Within DFT (PBE), HfO4V [P-4m2] is found to have a unit cell volume (6 atoms) of 62.47 Å³ and a volume per atom of 10.41 Å³.
CaI2 [P-3m1] was studied in r2SCAN+D4, where its unit cell volume (Z = 1) equals 123.2 Å³ and its volume per atom equals 41.06 Å³.
Within r2SCAN meta-GGA, AlCu2O4Sc [Pbcn] is found to have a unit cell volume (Z = 4) of 359.7 Å³ and a volume per atom of 11.24 Å³.
Within r2SCAN+rVV10, Br6Cs2GaIn [Fm-3m] is found to have a unit cell volume of 1389 Å³, a number of formula units Z of 4 and a volume per atom of 34.72 Å³.
Within r2SCAN+rVV10, AsRb2Te2 [P-1] is found to have a unit cell volume of 426.7 Å³, a number of formula units Z of 2 and a volume per atom of 42.67 Å³.
BaB6 [Pm-3m] was studied in r2SCAN+rVV10, where its unit cell volume equals 77.35 Å³ and its number of atoms in the cell equals 7.
Within DFT (PBEsol), As4Hf2Pd [P-4m2] is found to have a unit cell volume (7 atoms) of 127.4 Å³.
Within r2SCAN-L, Ge2Hf [P6_222] is found to have a unit cell volume (Z = 3) of 159.7 Å³ and a volume per atom of 17.74 Å³.
Within r2SCAN+rVV10, K3Li2Be6F17 [R3] is found to have a unit cell volume (hexagonal axes) of 987.0 Å³ and a number of formula units Z of 3.
Br4Cl5Sb [P-1] was studied in optB86b-vdW, where its unit cell volume equals 645.2 Å³ and its number of atoms in the cell equals 20.
RbNaSe [P4/nmm] was studied in DFT-LDA, where its unit cell volume (6 atoms) equals 170.6 Å³.
C4N4O4Sr2 [P1] was studied in r2SCAN+rVV10, where its unit cell volume equals 168.0 Å³ and its number of formula units Z equals 1.